BiP5O14 (Pnma, no. 62); r2SCAN; hole mass (along a): 6.9 m_e; hole mass (along b): 15 m_e; hole mass (along c): 22 m_e
AuCuPd2Mg4 (R-3m, no. 166); r2SCAN; colour CIELAB (L*): 85; colour CIELAB (a*): 5; colour CIELAB (b*): -1; colour CIELAB (C*): 5
barium hydride bromide (P4/nmm, no. 129), conduction electrons; HSE06 + SOC; Seebeck coefficient at 900 K (doping 1e+18 per cm³): -553 μV/K; Seebeck coefficient at 900 K (doping 1e+19 per cm³): -356 μV/K; Seebeck coefficient at 900 K (doping 1e+20 per cm³): -171 μV/K
HgAg2SiTeS3 (Cm, no. 8), hole-type charge carriers; r²SCAN + SOC (remark: The undoped crystal's own electrons and holes change the coefficient by 10 μV/K or more up to 10¹⁸ per cm³ at 600 K and up to 10¹⁹ at 900 K, and the second set's often at heavier doping and lower temperature too. Those values, of which some even have their sign reversed, hang on the gap, and on giving electrons and holes the same relaxation time. r2SCAN usually makes a gap too narrow. HSE06 gives these bands a gap of 1.09 eV); Seebeck coefficient at 300 K (doping 1e+18 per cm³): 553 μV/K; Seebeck coefficient at 300 K (doping 1e+19 per cm³): 357 μV/K; Seebeck coefficient at 300 K (doping 1e+20 per cm³): 174 μV/K; Seebeck coefficient at 300 K (doping 1e+21 per cm³): 51 μV/K
NaCl(100)/SrH2(001); r²SCAN+rVV10 with HSE06 band edges; valence offset (film less substrate): -2.24 eV; conduction offset (film less substrate): 0.236 eV
lead orthovanadate (P2_1/c, no. 14); r2SCAN; shear modulus: 23.0 GPa; Young's modulus: 59.6 GPa; Poisson ratio: 0.30; density: 7.01 g/cm³; hydrostatic bulk modulus: 47.0 GPa; universal anisotropy index: 1.2
PrBa2SbO6 (Fm-3m, no. 225), hole-type charge carriers; r²SCAN + SOC; highest power factor over relaxation time (300 K): 34 ×10¹⁰ W/(m K² s); highest power factor over relaxation time (600 K): 57 ×10¹⁰ W/(m K² s); highest power factor over relaxation time (900 K): 67 ×10¹⁰ W/(m K² s)
TiSi35C36 (P3m1, no. 156); HSE06+D3; volume: 10 Å³ per atom
TlCuThSe3 (Cmcm), Cr on Cu's site; r²SCAN+rVV10 with HSE06 band edges; zero phonon line (electron capture at charge +1): 1.54 eV; relaxation energy (electron capture at charge +1): 0.36 eV; mean phonon energy (electron capture at charge +1): 16 meV; lower bound on the Huang Rhys factor (electron capture at charge +1): 22.6; classical barrier to nonradiative capture (electron capture at charge +1): 0.95 eV; emission peak if radiative (electron capture at charge +1): 1.17 eV
CaFr2At4 (I4/mmm, no. 139); r²SCAN+rVV10; mean Bader charge (Fr): 0.83 e; mean Bader charge (Ca): 1.47 e; mean Bader charge (At): -0.78 e
ordered In1.5Al0.5Se3 (Cm, no. 8); r²SCAN+D4 (remark: doubtful); mean electron mass: 0.62 electron masses
GaZnON (Pca2_1, no. 29), N vacancy defect; r²SCAN with HSE06 band edges (remark: further charges may be stable); emission width at 300 K (electron capture at charge +3): 0.55 eV
Pt4Sc3YSb4 (P-43m, no. 215); LDA; transverse speed of sound in a polycrystal: 2.466 km/s; elastic Debye temperature: 297.6 K
CsFeGaF6 (C2); r²SCAN+U; hole mass (along a): 32 m_e
aragonite-type strontium carbonate, Cu interstitial, at the allowed chemical potentials that minimize its formation energy; r²SCAN with HSE06 band edges (remark: further charges may be stable); formation energy with Fermi level at valence band top (charge 0): 4.65 eV; formation energy with Fermi level at valence band top (charge -1): 9.43 eV
alpha-cadmium sulfate; optB86b-vdW; energy of formation: -1.4 eV per atom [lab value: formation enthalpy = -926.17 kJ/mol (298 K)]
Na2Ag2SeTe (P-6m2); PET-OMAD-S (machine-learned potential); lowest optical phonon at the zone centre (negative if imaginary): -42.81 cm⁻¹
SnKAsTe3 (P2_1/m, no. 11); r²SCAN+rVV10; calculated least direct gap: 0.60 eV; calculated band gap with spin-orbit coupling: 0.32 eV
Ti5Ge2Sb2 (Cmce); r2SCAN; states at the Fermi level per eV per atom of its element (Ti 3d): 0.89; states at the Fermi level per eV per atom of its element (Ge 4s): 0.007; states at the Fermi level per eV per atom of its element (Ge 4p): 0.075; states at the Fermi level per eV per atom of its element (Sb 5s): 0.006; states at the Fermi level per eV per atom of its element (Sb 5p): 0.084
Bi7PbO8Cl8 (Pmm2, no. 25); HSE06+D3; volume: 18 Å³ per atom
Ag2Sr2TeSeF2 (P4mm, no. 99); r2SCAN (remark: signs depend on the cell's orientation); piezoelectric strain coefficient (d15): -0.8 pC/N; piezoelectric strain coefficient (d31): -0.6 pC/N; piezoelectric strain coefficient (d33): 1.3 pC/N
CoMnCr4S8 (F-43m), at 300 K; r2SCAN; median free path (heat carriers): 190 nm; median speed (heat carriers): 3.2 km/s; median lifetime (heat carriers): 41 ps
P4/nmm NdOCl(001) on F-43m ZnTe(100); r²SCAN+rVV10; work of separation: 0.195 J/m²; shortest distance across: 2.92 Å; interface dipole: -0.379 eV
K3SbSeS3 (R3c); r²SCAN+rVV10; calculated least direct gap: 2.40 eV; calculated band gap with spin-orbit coupling: 2.35 eV